Simulation summary

Compound, Space group, Functional, Result
HfNbAlC, "P-3m1, No. 164", DFT-PBE, volume of the unit cell 125.7 Å³; number of formula units Z 2; volume per atom 15.72 Å³
Lu2NbO5(OH), "Cc, No. 9", DFT-r2SCAN, volume of the conventional unit cell 480.4 Å³; number of formula units Z 4
ZrW2S6, "P-3m1, No. 164", rev-vdW-DF2, conventional cell volume 171.3 Å³; number of atoms in the cell 9; volume per atom 19.03 Å³
Li3AlSb2, "Cmce, No. 64", r2SCAN+rVV10, volume of the unit cell (Z = 8) 1075 Å³
FeSb2, "I4/mcm, No. 140", PET-OMat-S (machine-learned potential), unit cell volume 240.1 Å³; number of atoms in the cell 12
Ba2Sr6Ca, "C2/m, No. 12", DFT-r2SCAN, conventional cell volume 1026 Å³; number of formula units Z 2
CdSi5P5Cl2, "P3m1, No. 156", r2SCAN+rVV10, unit cell volume 553.0 Å³; number of formula units Z 2
GeSiO4, C2221, MACE-MPA-0 (machine-learned potential), unit cell volume 376.2 Å³; number of atoms in the cell 24
Hf2N2Se, "P63/mmc, No. 194", DFT-r2SCAN, cell volume V 148.1 Å³; number of atoms in the cell 10
Pb3Zn3SeTe5, Cm, DFT-PBEsol, unit cell volume 740.3 Å³; number of atoms in the cell 24
VCrIr6, P-6m2, DFT-r2SCAN, cell volume V (8 atoms) 109.8 Å³; volume per atom 13.73 Å³
Ti2Mo3H2, "I4/mmm, No. 139", DFT-r2SCAN, cell volume (14 atoms) 167.3 Å³
TiAuZnAl, "P2/m, No. 10", DFT-r2SCAN, unit cell volume (Z = 1) 62.33 Å³
CeC2, "I4/mmm, No. 139", SevenNet-0 (machine-learned potential), unit-cell volume (Z = 2) 89.99 Å³
LaPa3N4, "Cmmm, No. 65", DFT-r2SCAN, conventional cell volume 252.2 Å³; number of formula units Z 2
Co2Si, "Pnma, No. 62", OFR2, conventional cell volume (Z = 4) 123.7 Å³
Sn3SbO4F3, R3, DFT-PBEsol, unit cell volume (hexagonal axes) 586.8 Å³; number of formula units Z 3
Pb5SSe2Te2, "I4mm, No. 107", rev-vdW-DF2, conventional cell volume (20 atoms) 620.0 Å³
half-Heusler LiCdAs, F-43m, DFT-r2SCAN, volume of the unit cell (12 atoms) 247.4 Å³
La2ZnO4, "P42/ncm, No. 138", DFT-r2SCAN, volume of the unit cell (28 atoms) 393.7 Å³; volume per atom 14.06 Å³
PuCoC2, "Amm2, No. 38", CHGNet 0.3.0 (machine-learned potential), unit-cell volume (8 atoms) 97.81 Å³
Y2SiS, "I41/amd, No. 141", DFT-PBEsol, unit cell volume (16 atoms) 355.6 Å³; volume per atom 22.23 Å³
Ba2WTiO6, "Fm-3m, No. 225", DFT-PBEsol, conventional cell volume 511.1 Å³; number of formula units Z 4
Sr3Pt4In4, Immm, DFT-r2SCAN, unit cell volume (22 atoms) 520.3 Å³